First-principles data

| Formula | Space group | Theory | Tuned fraction of short-range exact exchange [%] | Quadratic spread of the Wannier function used to tune the functional [Å²] |
|---|---|---|---|---|
| Y$_{4}$Ti$_{3}$SnO$_{14}$ | R$\bar{3}$m | an optimally tuned hybrid (PBE-based) | 22.7 | 1.24 |